{"formula": "RuCuAl2", "sg": "P4/mmm, No. 123", "xc": "r2SCAN meta-GGA", "unit cell volume (4 atoms) [Å³]": 52.48}
{"formula": "CdGeTe2", "sg": "R3m, No. 160", "xc": "r2SCAN+rVV10", "unit cell volume (hexagonal axes) [Å³]": 395.5, "number of formula units Z": 3}
{"formula": "CdGeNAs", "sg": "P3m1", "xc": "DFT (PBEsol)", "unit cell volume (4 atoms) [Å³]": 77.53, "volume per atom [Å³]": 19.38}
{"formula": "La2BiO2", "sg": "I4/mmm, No. 139", "xc": "r2SCAN meta-GGA", "unit-cell volume [Å³]": 236.0, "number of atoms in the cell": 10}
{"formula": "chalcopyrite copper gallium selenide", "sg": "I-42d, No. 122", "xc": "OFR2", "unit cell volume (16 atoms) [Å³]": 343.0, "volume per atom [Å³]": 21.44}
{"formula": "Na2AsSe2S", "sg": "C2/m, No. 12", "xc": "r2SCAN+rVV10", "volume of the unit cell [Å³]": 611.5, "number of formula units Z": 4}
{"formula": "vanadium sesquisulfide (V2S3)", "sg": "P-1, No. 2", "xc": "r2SCAN meta-GGA", "volume of the conventional unit cell (Z = 4) [Å³]": 344.6, "volume per atom [Å³]": 17.23}
{"formula": "powellite (calcium molybdate)", "xc": "r2SCAN meta-GGA", "unit cell volume (Z = 4) [Å³]": 312.4}